AuCa2Pd in Fm-3m by PBEsol => volume of the unit cell (Z = 4) 350.4 Å³
AuKNa2S2 in Pnnm by N12 => volume of the unit cell 333.9 Å³, number of formula units Z 2
LuO6Sc3 in R3 by r2SCAN => volume of the unit cell (hexagonal axes) 363.3 Å³, number of atoms in the cell 30
half-Heusler GeNiTi by r2SCAN => volume of the unit cell 177.4 Å³, number of atoms in the cell 12
BP6Sb5 in C2/m by TM => volume of the unit cell 503.3 Å³, number of formula units Z 2
β-zirconium(II) iodide by r²SCAN+rVV10 => volume of the unit cell (12 atoms) 386.0 Å³, volume per atom 32.17 Å³
Se4Sn2Te2Ti in C2/m by HSE06+D3(BJ) (remark: doubtful: it relaxed to a cell whose proportions differ from the given one's by over 8%) => volume of the unit cell (18 atoms) 448.4 Å³
HfS8Sn2Zr in C2/m by MACE-MPA-0+D3(BJ) (machine-learned potential) => volume of the unit cell (24 atoms) 549.4 Å³
AgAuPbSeTe in Cmc21 by r²SCAN+rVV10 => volume of the unit cell (Z = 4) 535.2 Å³
Ca3Sn12Y in P4/mmm by r2SCAN => volume of the unit cell 422.2 Å³, number of atoms in the cell 16
BiAlPAs in P3m1 by PET-OMat-S (machine-learned potential) => volume of the unit cell (4 atoms) 113.0 Å³
Al2CuNi in Fm-3m by PBE => volume of the unit cell (Z = 4) 202.4 Å³, volume per atom 12.65 Å³